Calculated properties

We ran r2SCAN+rVV10 on Ba2(OH)3I [P-62m] and found that its static dielectric constant is 10.8.

We ran r2SCAN+rVV10 on VO2(OH) (metavanadic acid) [C2] and found that its static dielectric constant is 69.7.